DFT results

We ran r2SCAN on Sr2Ga7Al (space group P-4m2) (remark: metallic, and in good metals electrons carry most of the heat) and found that its ratio of bulk to shear moduli (K/G) is 1.82, its longitudinal speed of sound is 4.31 km s⁻¹, its transverse speed of sound is 2.43 km s⁻¹, its mean acoustic wave velocity is 2.70 km s⁻¹, its TD is 292 K and its amorphous limit of the lattice thermal conductivity is 0.67 W/m·K.
We ran r2SCAN+U on Ra2AmWO6 (space group Fm-3m) and found that its Am magnetic moment is 5.66 μ_B, its W magnetic moment is 0.35 μ_B and its O magnetic moment is -0.04 μ_B.
We ran HSE06 on Ba2ScZrO6 (space group Fm-3m) and found that its E_f is -3.08 eV per atom.
We ran r2SCAN on ScAl7N8 (space group Cm) and found that its maximum Pockels coefficient r_max is 1.42 pm/V, its maximum electro-optic figure of merit n³r is 14.2 pm/V and its largest electro-optic n³r normalised to the permittivity along the field is 1.41 pm/V.
When Mo2Se3S (space group P-6m2) is calculated with r2SCAN+rVV10, the max. phonon frequency is 455 cm⁻¹, the DOS-weighted average phonon frequency ωav is 226 cm⁻¹, the Debye temperature ΘD based on the mean phonon frequency ⟨ω⟩ is 433 K, the largest phonon band gap is 26 cm⁻¹, the zero-point energy (ZPE) is 42.0 meV/atom and the isochoric specific heat capacity (298 K) is 0.291 J/(g K).
When La2O2Se (space group I4/mmm) is calculated with r2SCAN, the me* (∥ ab) is 0.74 mₑ and the me*[001] is 23 mₑ.
When Pu2O2Se (space group P-3m1) is calculated with PBEsol (remark: without LO-TO splitting), the ω_max(Γ) is 396 cm⁻¹.
When a Pb-for-Tl substitution (Pb_{Tl}) in Tl2AlF5 (space group Cmcm) (1 in 8) is calculated with PBEsol, the M_tot per cell is 1 μ_B and the maximum site-projected spin moment is 0.166 μ_B.
When ε-TiH2 (space group I4/mmm) is calculated with r2SCAN, the reflectance (λ = 450 nm) is 49 %, the reflectance (λ = 550 nm) is 53 %, the reflectance (λ = 633 nm) is 55 % and the reflectance (λ = 650 nm) is 55 %.
We ran r2SCAN+rVV10 on Cs2NiAs2 (space group Cmcm) and found that its E_hull is 0.0 meV/atom, its energy of cohesion is 3.08 eV per atom and its D_calc is 5.05 g/cc.
When an I4/mcm tribarium silicate (112)/Fddd scandium(III) sulfide (001) junction is calculated with r2SCAN+rVV10, the interfacial work of separation is 1.57 J/m2, the minimum interfacial distance is 1.91 Å and the interfacial dipole shift is -4.29 eV.
When hole-type charge carriers in AgCu2SbSe4 (space group I-42m) is calculated with r2SCAN + SOC (remark: The undoped crystal's own electrons and holes change the coefficient by 10 μV/K or more up to 10²⁰ per cm³ at 300 K, up to 10²⁰ at 600 K and up to 10²¹ at 900 K, and the second set's often at heavier doping and lower temperature too. Those values, of which some even have their sign reversed, hang on the overlap, and on giving electrons and holes the same relaxation time. r2SCAN can close a real gap), the S (600 K, doping 1e+18 cm⁻³) is 10 μV/K, the S (600 K, doping 1e+19 cm⁻³) is 18 μV/K, the S (600 K, doping 1e+20 cm⁻³) is 82 μV/K and the S (600 K, doping 1e+21 cm⁻³) is 107 μV/K.